| Crystal | Space group | Functional | Remark | Magnetic moment [μB per formula unit] |
|---|---|---|---|---|
| trigonal TiV2S3Se3 | P3m1 | vdW-DF-cx | another spin order may be lower | 1.72 |
| orthorhombic HfPtGe | Pnma | r2SCAN+D4 | - | 0.00 |
| monoclinic Ti7SnO16 | P21/m | r²SCAN | - | 0.00 |
| Ce4B2N5 | C2/m | PBE | - | 1.72 |
| Co3GeTe2 | P63/mmc | rev-vdW-DF2 | another spin order may be lower | 1.09 |
| rhombohedral W3Mo3Co7 | R3m | PBEsol | another spin order may be lower | 1.78 |
| tetragonal BaSr2Hf2O7 | I4/mmm | PBE | - | 0.00 |
| mu-Ta6Co7 | - | r²SCAN | - | 0.00 |
| orthorhombic Sr15Ti16TeO48 | Fmm2 | HSE06 | - | 0.00 |
| Cs3RbO2 | P-3m1 | r2SCAN+rVV10 | - | 0.00 |
| tetragonal RbNa3Li12Si4O16 | I4/m | r²SCAN | - | 0.00 |
| monoclinic Mg2VAu8 | C2/m | r²SCAN | - | 0.00 |
| Ba2PO3N | Pnma | r²SCAN | - | 0.00 |
| Nd2O3 | P-3m1 | r2SCAN+rVV10 | 4f moments left out | 0.00 |
| YZr2Sn | Cmcm | r2SCAN+rVV10 | - | 0.00 |
| rhombohedral Ni2PtSi4 | R-3m | r²SCAN | - | 0.00 |
| Na5Pu3O12 | P-62m | r2SCAN+U | - | 5.0 |
| rhombohedral Ra2Ba6Pt3P3 | R3 | r²SCAN | - | 0.00 |
| cubic Ca3NdO4 | Pm-3m | r²SCAN | 4f moments left out | 0.00 |
| monoclinic Ti7O9 | C2/m | r²SCAN | - | 0.00 |
| C15 LaPt2 | Fd-3m | r²SCAN | - | 0.00 |
| Li4FeAsO6 | C2 | r2SCAN+U | - | 0.00 |
| trigonal Ti2Ru | P-3m1 | rVV10 | another spin order may be lower | 0.82 |
| rhombohedral Nb2V2C3 | R-3m | r²SCAN | - | 0.00 |